crystal  symmetry  case  method  remark  result
orthorhombic Ba$_{3}$Se$_{7}$Th  #44  cell and ions relaxed in r2SCAN+rVV10  LC-ωPBE  -  calculated least direct gap 6.60 eV
tetragonal NbRh$_{2}$V$_{5}$  #115  -  DFT (r2SCAN)  -  resistivity times mean free path along worst axis 14.2 ×10⁻¹⁶ Ω m²
monoclinic CS$_{3}$Tl$_{2}$  #15  -  r2SCAN and r2SCAN+rVV10  -  electronic permittivity 7.16; ionic permittivity 12.3; refractive index 2.67; birefringence 0.324; reflectance below the gap 0.208; electronic polarisability 22.8 Å³ per formula unit
(010) monoclinic Ce$_{2}$N$_{10}$ZnZr$_{5}$ surface  #8  -  DFT (r2SCAN)  -  surface energy 2.00 J/m²
rhombohedral Ag$_{2}$CaLi$_{2}$P$_{2}$  #166  -  TPSS  -  density of states within about 0.2 eV of the Fermi level 0.110 states/eV per atom
tetragonal FeRu$_{6}$W  #123  +2.25% [001]/[110] shear strain  DFT (r2SCAN)  not the ground state  net magnetic moment 0.00 μB per atom
monoclinic CdCu$_{2}$S$_{2}$Se$_{2}$Sn  #5  vacant copper site ($\mathrm{Va_{Cu}}$)  r2SCAN with HSE06 band edges  -  transition level above valence band (0/-1) 0.04 eV; transition level below conduction band (0/-1) 0.81 eV
orthorhombic Hg$_{2}$K$_{2}$Sb$_{2}$SeTe$_{5}$  #31  -  r2SCANh  -  formation energy -0.52 eV per atom
Tl3SrZn2F9  P-3m1  -  r2SCAN shifted to the HSE06 gap  -  refractive index at long wavelengths 1.75; electronic permittivity 3.07; refractive index at 589 nm 1.78; birefringence at long wavelengths 0.001; birefringence at 589 nm 0.001; Abbe number 35
Zn2SnO4  P4122  Sn vacancy  r2SCAN with HSE06 band edges  further charges may be stable  unpaired electrons (charge +3) 1; unpaired electrons (charge +1) 1; unpaired electrons (charge 0) 2; unpaired electrons (charge -1) 1; unpaired electrons (charge -2) 2
CaSn  Cmcm  -  DFT (r2SCAN)  -  unscreened plasma energy of free electrons 2.91 eV; least unscreened plasma energy over polarisations 2.29 eV; lowest plasmon 0.76 eV; width of clear window above plasmon 0.00 eV; sunlight absorbed by an opaque piece 59 %; daylight through a 10 nm film 23 %
monoclinic CoF$_{6}$Zn$_{2}$  #5  -  r2SCAN+U  -  net magnetic moment 0.00 μB per atom
(0001) rhombohedral Mn$_{3}$N$_{2}$ surface  #167  6.8-Å-thick slab  MS-B86bl  -  net magnetic moment 1.16 μB per atom
Ga2SbB2P5  Cm  -  DFT (LDA)  -  volume 18.5 Å³ per atom
trigonal Au$_{2}$MoPt$_{2}$  #164  uniaxial [1$\bar{1}$00] strain of +1%  DFT-PBEsol  -  lowest optical phonon at the zone centre (negative if imaginary) 32.72 cm⁻¹
tetragonal GeO$_{6}$Ti$_{2}$  #136  -  DFT (r2SCAN)  -  gap slope with pressure 4.8 meV/GPa; calculated gap slope with log volume -1.13 eV; calculated least direct gap slope with log volume -1.13 eV; hydrostatic bulk modulus 235 GPa
triclinic Cl$_{7}$RbSb$_{2}$  #2  -  r2SCAN+rVV10  -  electron mass (at 24° from [1−1−1]) 0.79 m_e; electron mass (at 9° from [110]) 1.5 m_e; electron mass (at 7° from [1−11]) 4.0 m_e
orthorhombic Au$_{3}$Ba$_{2}$  #63  -  SG4  -  density of states within about 0.4 eV of the Fermi level 0.493 states/eV per atom
cubic CoMn$_{7}$  #229  neutral vacant manganese site ($\mathrm{Va_{Mn}}$), Mn-rich growth, Wyckoff site 6b at x = 0, y = 0.5, z = 0.5  DFT (r2SCAN)  -  formation energy 1.25 eV
hexagonal Ag$_{2}$AlGaZr$_{2}$  #187  -  HISS  -  density of states within about 0.2 eV of the Fermi level 0.638 states/eV per atom
film of LaMg$_{2}$ (111) (Fd$\bar{3}$m) on InSe (0001) (P$\bar{6}$m2)  -  -  r2SCAN+rVV10  this method failed a lab check: work of separation  work of separation 1.86 J/m²
monoclinic C$_{3}$Ce$_{2}$Mo$_{2}$  #12  -  DFT (r2SCAN)  -  interband ε2 (3 eV) 13; interband ε2 (5 eV) 12
tetragonal NiRuW$_{2}$  #123  -  DFT-PBEsol  -  lowest optical phonon at the zone centre (negative if imaginary) 112.1 cm⁻¹
SbPO4  P21/m  N on O's site, site 2e at 0.83 0.25 0.33  r2SCAN+rVV10 with HSE06 band edges  -  transition level below conduction band (+1/0) 5.46 eV; transition level above valence band (0/-1) 1.48 eV; transition level below conduction band (0/-1) 3.98 eV